DFT results

HSE run on ZnMg3O4 (Cmmm, orthorhombic), native magnesium interstitial (Mg_i) (remark: further charges may be stable) finished: transition level above valence band (+2/+1) = 4.61 eV, transition level below conduction band (+2/+1) = 0.68 eV